PbSn (Cm) by vdW-DF-C09 -> unit cell volume 622.0 Å³, number of formula units Z 8, volume per atom 38.87 Å³
Mn₂RbS₄Ta (Cm) by r2SCAN+rVV10 -> unit cell volume 454.9 Å³, number of formula units Z 2, volume per atom 28.43 Å³
AlAu₂CaMg (I4̄m2) by DFT (PBEsol) -> unit cell volume 208.4 Å³, number of formula units Z 2
HfNbO4 (I-4m2) by SevenNet-0 (machine-learned potential) -> unit cell volume (12 atoms) 165.5 Å³
ClK₂ORb (P4/mbm) by DFT (PBEsol) -> unit cell volume 274.7 Å³, number of formula units Z 2
Sc₄SeTe₂ (R3̄m) by DFT (PBE) -> unit cell volume (hexagonal axes, Z = 3) 517.2 Å³
tetragonal Fe2B (I4/mcm) by MACE-MPA-0 (a learned potential that was trained on PBE), at its own relaxed structure and not DFT's -> unit cell volume (12 atoms) 108.2 Å³, volume per atom 9.020 Å³
Bi₂SeTe₂ (R3̄m) by DFT-LDA -> unit cell volume (hexagonal axes) 472.6 Å³, number of atoms in the cell 15
Ta9C8S2 (R-3m) by r2SCAN+rVV10 -> unit cell volume (hexagonal axes, 57 atoms) 700.0 Å³, volume per atom 12.28 Å³
Ag₂Br₃Fr (Cmcm) by r2SCAN+rVV10 -> unit cell volume 795.1 Å³, number of atoms in the cell 24
In (I41/amd) by PET-OMat-S (machine-learned potential) -> unit cell volume (4 atoms) 114.3 Å³
fluorite-type PtSn₂ by DFT-LDA -> unit cell volume (12 atoms) 263.8 Å³